First-principles data

compound	symmetry	method	reflectance (450 nm) [%]	reflectance (550 nm) [%]	reflectance (633 nm) [%]	reflectance (650 nm) [%]
tetragonal intermetallic YTi₄Ir₅	P4/mmm, tetragonal	r2SCAN	51	48	51	51
cubic intermetallic NiCd	Fd3̄m, cubic	r2SCAN	55	59	66	67